First-principles data

| Crystal | Symmetry | Case | Functional | Remark | Result |
|---|---|---|---|---|---|
| cubic Cu1 F6 Nb1 | Fm-3m | electron carriers | HSE06 + SOC | The electrons are so heavy that they may hop rather than move in bands, which the calculation assumes | peak thermoelectric power factor per relaxation time at 300 K 8.5 ×10¹⁰ W/(m K² s); peak thermoelectric power factor per relaxation time at 600 K 5.7 ×10¹⁰ W/(m K² s); peak thermoelectric power factor per relaxation time at 900 K 4.1 ×10¹⁰ W/(m K² s) |
| hexagonal Hf1 O9 Si3 Sr1 | P-6c2 | electron carriers | r²SCAN + SOC | - | peak thermoelectric power factor per relaxation time at 300 K 2.9 ×10¹⁰ W/(m K² s); peak thermoelectric power factor per relaxation time at 600 K 7.8 ×10¹⁰ W/(m K² s); peak thermoelectric power factor per relaxation time at 900 K 14 ×10¹⁰ W/(m K² s) |
| tetragonal Ca1 O9 Ti4 | P4/n | valence-band holes | r²SCAN + SOC | - | peak thermoelectric power factor per relaxation time at 300 K 18 ×10¹⁰ W/(m K² s); peak thermoelectric power factor per relaxation time at 900 K 20 ×10¹⁰ W/(m K² s) |
| monoclinic Ag2 Mg1 P2 S6 | C2/c | electron carriers | HSE06 + SOC | - | peak thermoelectric power factor per relaxation time at 300 K 6.7 ×10¹⁰ W/(m K² s); peak thermoelectric power factor per relaxation time at 600 K 16 ×10¹⁰ W/(m K² s); peak thermoelectric power factor per relaxation time at 900 K 26 ×10¹⁰ W/(m K² s) |